DFT-HSE06 gives a defect pair of O substituting for F and Na substituting for Ca in fluorite CaF2 a spin magnetic moment in the +2 charge state of 0 μB, a spin magnetic moment in the -1 charge state of 1 μB and a spin magnetic moment in the -2 charge state of 0 μB.
DFT-HSE06 gives a defect pair of Ga substituting for Si and C substituting for Si in zinc-blende Si0.5Ge0.5 (atomically ordered alloy) (remark: C_Si–Ga_Si(-1) can rearrange into a lower defect) a spin magnetic moment in the -1 charge state of 0 μB.
DFT-HSE06 predicts that C on O's site next to interstitial F in monoclinic ZrO2 (P21/c) (remark: C_O–F_i(+3) can rearrange into a lower defect; C_O–F_i can rearrange into a lower defect) has a spin magnetic moment in the +3 charge state of 0 μB.
DFT-HSE06 gives a defect pair of the Li interstitial and La substituting for Hf in monoclinic HfO2 (P21/c, No. 14) (remark: some electrons of La_Hf–Li_i(-1) may be the host's own) a spin magnetic moment in the -1 charge state of 1 μB.